MgY deposited on BeTe(001) was studied in r2SCAN with HSE06 band edges (remark: this method failed its lab check), where its electron injection barrier equals 0.79 eV and its hole injection barrier equals 1.62 eV.